{"formula": "monoclinic AuInS (gold indium sulfide)", "sg": "P2_1/c, No. 14", "case": "at T = 300 K", "xc": "DFT (r2SCAN)", "cubic anharmonicity of the forces at classical thermal amplitudes as a percentage of the harmonic term": 20, "percentage contribution of four-phonon processes to the scattering of heat-carrying phonons": 9, "percentage contribution of tunneling to thermal conductivity": 1}
{"formula": "In3AsSe3", "sg": "Cm", "case": "at 300 K", "xc": "r2SCAN+rVV10", "cubic anharmonicity of the forces at classical thermal amplitudes as a percentage of the harmonic term": 19, "percentage contribution of four-phonon processes to the scattering of heat-carrying phonons": 32, "percentage contribution of tunneling to thermal conductivity": 3}
{"formula": "coesite (silica)", "sg": "C2/c, No. 15", "case": "at T = 600 K", "xc": "DFT (r2SCAN)", "cubic anharmonicity of the forces at classical thermal amplitudes as a percentage of the harmonic term": 18, "percentage contribution of four-phonon processes to the scattering of heat-carrying phonons": 26, "percentage contribution of tunneling to thermal conductivity": 23}
{"formula": "PbTi2O6", "sg": "C2/m", "case": "at 600 K", "xc": "DFT (r2SCAN)", "cubic anharmonicity of the forces at classical thermal amplitudes as a percentage of the harmonic term": 21, "percentage contribution of four-phonon processes to the scattering of heat-carrying phonons": 12, "percentage contribution of tunneling to thermal conductivity": 24}
{"formula": "triclinic ZnNi9O10 (zinc nickel oxide)", "sg": "P-1, No. 2", "case": "at T = 600 K", "xc": "r2SCAN+U", "cubic anharmonicity of the forces at classical thermal amplitudes as a percentage of the harmonic term": 24, "percentage contribution of four-phonon processes to the scattering of heat-carrying phonons": 13}
{"formula": "orthorhombic calcium metagermanate perovskite", "case": "at T = 600 K", "xc": "DFT (r2SCAN)", "cubic anharmonicity of the forces at classical thermal amplitudes as a percentage of the harmonic term": 20, "percentage contribution of four-phonon processes to the scattering of heat-carrying phonons": 11, "percentage contribution of tunneling to thermal conductivity": 24}
{"formula": "orthorhombic aluminium vanadate", "sg": "Cmcm, No. 63", "case": "at T = 600 K", "xc": "DFT (r2SCAN)", "cubic anharmonicity of the forces at classical thermal amplitudes as a percentage of the harmonic term": 18, "percentage contribution of four-phonon processes to the scattering of heat-carrying phonons": 7, "percentage contribution of tunneling to thermal conductivity": 7}
{"formula": "trigonal Ba3Fe2WO9 (barium iron tungsten oxide)", "sg": "P-3m1, No. 164", "case": "at T = 300 K", "xc": "r2SCAN+U", "cubic anharmonicity of the forces at classical thermal amplitudes as a percentage of the harmonic term": 16, "percentage contribution of four-phonon processes to the scattering of heat-carrying phonons": 6, "percentage contribution of tunneling to thermal conductivity": 10}
{"formula": "tetragonal MgCu2SiS4", "sg": "I-42m, No. 121", "case": "at T = 600 K", "xc": "DFT (r2SCAN)", "cubic anharmonicity of the forces at classical thermal amplitudes as a percentage of the harmonic term": 28, "percentage contribution of four-phonon processes to the scattering of heat-carrying phonons": 23, "percentage contribution of tunneling to thermal conductivity": 10}
{"formula": "tetragonal LLF", "case": "at T = 300 K", "xc": "DFT (r2SCAN)", "cubic anharmonicity of the forces at classical thermal amplitudes as a percentage of the harmonic term": 19, "percentage contribution of four-phonon processes to the scattering of heat-carrying phonons": 6, "percentage contribution of tunneling to thermal conductivity": 8}
{"formula": "half-Heusler TaFeSb", "sg": "F-43m", "case": "at 300 K", "xc": "DFT (r2SCAN)", "cubic anharmonicity of the forces at classical thermal amplitudes as a percentage of the harmonic term": 10, "percentage contribution of four-phonon processes to the scattering of heat-carrying phonons": 3, "percentage contribution of tunneling to thermal conductivity": 0.00}
{"formula": "Sr2ThH8", "sg": "Immm", "case": "at 300 K", "xc": "DFT (r2SCAN)", "cubic anharmonicity of the forces at classical thermal amplitudes as a percentage of the harmonic term": 17, "percentage contribution of four-phonon processes to the scattering of heat-carrying phonons": 6, "percentage contribution of tunneling to thermal conductivity": 4}
{"formula": "Sr2BiIn3O8", "sg": "R3m", "case": "at 600 K", "xc": "DFT (r2SCAN)", "cubic anharmonicity of the forces at classical thermal amplitudes as a percentage of the harmonic term": 26, "percentage contribution of four-phonon processes to the scattering of heat-carrying phonons": 10, "percentage contribution of tunneling to thermal conductivity": 21}
{"formula": "CsV3O6(SeO3)2", "sg": "P63", "case": "at 600 K", "xc": "DFT (r2SCAN)", "cubic anharmonicity of the forces at classical thermal amplitudes as a percentage of the harmonic term": 20, "percentage contribution of four-phonon processes to the scattering of heat-carrying phonons": 15, "percentage contribution of tunneling to thermal conductivity": 38}
{"formula": "hexagonal K6MnTe4 (potassium manganese telluride)", "sg": "P6_3mc, No. 186", "case": "at T = 300 K", "xc": "r2SCAN+rVV10", "cubic anharmonicity of the forces at classical thermal amplitudes as a percentage of the harmonic term": 27, "percentage contribution of four-phonon processes to the scattering of heat-carrying phonons": 10, "percentage contribution of tunneling to thermal conductivity": 17}
{"formula": "CuCrSnS4", "sg": "Imma", "case": "at 600 K", "xc": "DFT (r2SCAN)", "cubic anharmonicity of the forces at classical thermal amplitudes as a percentage of the harmonic term": 24, "percentage contribution of four-phonon processes to the scattering of heat-carrying phonons": 14, "percentage contribution of tunneling to thermal conductivity": 6}